Computed values

Within r2SCAN + SOC, p-type transport in rubidium cadmium tribromide (Pnma) is found to have a S (600 K, doping 1e+18 cm⁻³) of 782 μV/K, a S (600 K, doping 1e+19 cm⁻³) of 583 μV/K, a S (600 K, doping 1e+20 cm⁻³) of 386 μV/K and a S (600 K, doping 1e+21 cm⁻³) of 192 μV/K.